{"compound": "Nb4CrRu3", "space_group": "P4/mmm", "method": "r²SCAN", "E_above_hull [meV/atom]": 71, "E_coh [eV per atom]": 6.20, "density of states at the Fermi level [per eV per atom]": 0.81, "band value of the electronic specific heat coefficient [mJ/(mol K²)]": 15.28, "volumetric mass density [g/cc]": 9.74}